First-principles data

Ag2MgSnS4 (space group I-4)
functional: r2SCAN
largest Pockels coefficient: 3.71 pm/V
largest n3r: 52.8 pm/V
largest n3r over the permittivity along the field: 6.28 pm/V

AgCuIn2Sn2S8 (space group Imm2)
functional: r2SCAN
largest Pockels coefficient: 1.54 pm/V
largest n3r: 36.6 pm/V
largest n3r over the permittivity along the field: 2.70 pm/V

Ca2LaNbO6 (space group No. 146)
functional: r2SCAN
largest Pockels coefficient: 12.3 pm/V
largest n3r: 98.8 pm/V
largest n3r over the permittivity along the field: 4.60 pm/V

silicon monotelluride (space group No. 8)
functional: r2SCAN and r2SCAN+rVV10
largest Pockels coefficient: 64.8 pm/V
largest n3r: 2811 pm/V
largest n3r over the permittivity along the field: 174 pm/V